{"formula": "AlAu", "sg": "P6₃/mmc, No. 194", "xc": "LAK", "unit cell volume [Å³]": 75.77, "number of formula units Z": 2}
{"formula": "Au₂Pd₃La", "sg": "P6/mmm, No. 191", "xc": "r2SCAN", "unit cell volume (Z = 1) [Å³]": 116.8}
{"formula": "BeMnTi", "sg": "Cmcm, No. 63", "xc": "r²SCAN+rVV10", "unit cell volume [Å³]": 298.1, "number of formula units Z": 8, "volume per atom [Å³]": 12.42}
{"formula": "PtRhTa", "sg": "P6₃/mmc, No. 194", "xc": "HSE12s", "unit cell volume [Å³]": 91.89, "number of formula units Z": 2, "volume per atom [Å³]": 15.32}
{"formula": "CuYKO₃", "sg": "Imm2, No. 44", "xc": "PET-OMAD-S (machine-learned potential)", "unit cell volume (12 atoms) [Å³]": 157.6}
{"formula": "Sn₃ZnPt₄Ce₂", "sg": "P4̄m2, No. 115", "xc": "PET-OMat-S (machine-learned potential)", "unit cell volume (10 atoms) [Å³]": 221.2}
{"formula": "MgNaRbP₂O₇", "sg": "Cmc2₁, No. 36", "xc": "r2SCAN", "unit cell volume [Å³]": 740.6, "number of atoms in the cell": 48}
{"formula": "IrSTe", "sg": "Cm", "xc": "PBE", "unit cell volume (Z = 6) [Å³]": 382.3}
{"formula": "BiCaO₂I", "sg": "I4mm, No. 107", "xc": "LDA", "unit cell volume [Å³]": 204.1, "number of atoms in the cell": 10, "volume per atom [Å³]": 20.41}
{"formula": "ReTiSSe₃", "sg": "P3m1, No. 156", "xc": "rVV10", "unit cell volume [Å³]": 126.4, "number of atoms in the cell": 6}
{"formula": "BiAsPoSe2", "sg": "P21/c", "xc": "r²SCAN+rVV10", "unit cell volume (Z = 4) [Å³]": 597.0}
{"formula": "CoZnO2", "sg": "P-4m2", "xc": "rigid-ion Morse (force field)", "unit cell volume [Å³]": 47.32, "number of atoms in the cell": 4}